Zr5MnZn4 in P4/mmm, No. 123 by r²SCAN -> energy above hull (E_hull) 31 meV per atom, atomisation energy per atom 4.01 eV atom⁻¹, density of states at the Fermi level 0.49 per eV per atom, band-structure Sommerfeld coefficient γ_band 11.5 mJ/(mol K²), crystallographic density Dx 6.95 g cm⁻³
Ti2Mn4Ge3C3 in C2/c by r²SCAN -> energy above hull (E_hull) 102 meV per atom, atomisation energy per atom 5.06 eV atom⁻¹, density of states at the Fermi level 0.28 per eV per atom, band-structure Sommerfeld coefficient γ_band 7.9 mJ/(mol K²), crystallographic density Dx 6.43 g cm⁻³
MgMnRhPt in F-43m, No. 216 by r²SCAN -> energy above hull (E_hull) 15 meV per atom, atomisation energy per atom 4.67 eV atom⁻¹, density of states at the Fermi level 0.31 per eV per atom, band-structure Sommerfeld coefficient γ_band 2.96 mJ/(mol K²), crystallographic density Dx 10.66 g cm⁻³, ΔHf (incl. SOC) -0.641 eV atom⁻¹
Ti5NbAl2 in I4/mmm, No. 139 by r²SCAN -> energy above hull (E_hull) 73 meV per atom, atomisation energy per atom 4.85 eV atom⁻¹, density of states at the Fermi level 0.70 per eV per atom, band-structure Sommerfeld coefficient γ_band 13.20 mJ/(mol K²), crystallographic density Dx 4.74 g cm⁻³
Y2CrCoSi2C in Cm by r²SCAN -> energy above hull (E_hull) 11 meV per atom, atomisation energy per atom 5.40 eV atom⁻¹, density of states at the Fermi level 0.40 per eV per atom, band-structure Sommerfeld coefficient γ_band 6.51 mJ/(mol K²), crystallographic density Dx 5.35 g cm⁻³
Mg3Pd12Ag in P4/mmm, No. 123 by r²SCAN -> energy above hull (E_hull) 12 meV per atom, atomisation energy per atom 3.93 eV atom⁻¹, density of states at the Fermi level 0.94 per eV per atom, band-structure Sommerfeld coefficient γ_band 35.4 mJ/(mol K²), crystallographic density Dx 9.93 g cm⁻³
Y6Ag2Ge in P-62m by r²SCAN -> energy above hull (E_hull) 69 meV per atom, atomisation energy per atom 4.17 eV atom⁻¹, density of states at the Fermi level 0.67 per eV per atom, band-structure Sommerfeld coefficient γ_band 14.22 mJ/(mol K²), crystallographic density Dx 5.60 g cm⁻³
Ca3Au2Pb3 in P-62m, No. 189 by r²SCAN -> energy above hull (E_hull) 3 meV per atom, atomisation energy per atom 3.36 eV atom⁻¹, density of states at the Fermi level 0.46 per eV per atom, band-structure Sommerfeld coefficient γ_band 8.64 mJ/(mol K²), crystallographic density Dx 8.88 g cm⁻³, ΔHf (incl. SOC) -0.678 eV atom⁻¹
ZrTi2AuC in P4/mmm, No. 123 by r²SCAN -> energy above hull (E_hull) 51 meV per atom, atomisation energy per atom 5.90 eV atom⁻¹, density of states at the Fermi level 0.40 per eV per atom, band-structure Sommerfeld coefficient γ_band 4.75 mJ/(mol K²), crystallographic density Dx 8.35 g cm⁻³, ΔHf (incl. SOC) -0.702 eV atom⁻¹
LaYAg2Sb4 in P4mm, No. 99 by r2SCAN+rVV10 -> energy above hull (E_hull) 5 meV per atom, atomisation energy per atom 4.05 eV atom⁻¹, density of states at the Fermi level 0.21 per eV per atom, band-structure Sommerfeld coefficient γ_band 3.92 mJ/(mol K²), crystallographic density Dx 7.63 g cm⁻³, ΔHf (incl. SOC) -0.788 eV atom⁻¹
Mg6Pd2Zn in P-3m1, No. 164 by r²SCAN -> energy above hull (E_hull) 52 meV per atom, atomisation energy per atom 2.57 eV atom⁻¹, density of states at the Fermi level 0.28 per eV per atom, band-structure Sommerfeld coefficient γ_band 5.85 mJ/(mol K²), crystallographic density Dx 4.40 g cm⁻³
WFe5Pt6 in Cmmm, No. 65 by r²SCAN -> energy above hull (E_hull) 27 meV per atom, atomisation energy per atom 5.75 eV atom⁻¹, density of states at the Fermi level 0.54 per eV per atom, band-structure Sommerfeld coefficient γ_band 15.2 mJ/(mol K²), crystallographic density Dx 16.01 g cm⁻³, ΔHf (incl. SOC) -0.288 eV atom⁻¹
Y2TiPt4Al3 in P-4m2 by r²SCAN -> energy above hull (E_hull) 40 meV per atom, atomisation energy per atom 5.79 eV atom⁻¹, density of states at the Fermi level 0.63 per eV per atom, band-structure Sommerfeld coefficient γ_band 15.0 mJ/(mol K²), crystallographic density Dx 9.76 g cm⁻³, ΔHf (incl. SOC) -1.141 eV atom⁻¹
Ca3PdPt in P2_1/c, No. 14 by r²SCAN -> energy above hull (E_hull) 35 meV per atom, atomisation energy per atom 3.94 eV atom⁻¹, density of states at the Fermi level 0.37 per eV per atom, band-structure Sommerfeld coefficient γ_band 4.30 mJ/(mol K²), crystallographic density Dx 5.33 g cm⁻³, ΔHf (incl. SOC) -0.704 eV atom⁻¹
Hf2VGa2 in P4/mbm by r²SCAN -> energy above hull (E_hull) 12 meV per atom, atomisation energy per atom 5.12 eV atom⁻¹, density of states at the Fermi level 0.31 per eV per atom, band-structure Sommerfeld coefficient γ_band 3.70 mJ/(mol K²), crystallographic density Dx 10.19 g cm⁻³, ΔHf (incl. SOC) -0.504 eV atom⁻¹
ZrRhP in P21/m by r²SCAN -> energy above hull (E_hull) 19 meV per atom, atomisation energy per atom 6.22 eV atom⁻¹, density of states at the Fermi level 0.28 per eV per atom, band-structure Sommerfeld coefficient γ_band 1.98 mJ/(mol K²), crystallographic density Dx 8.13 g cm⁻³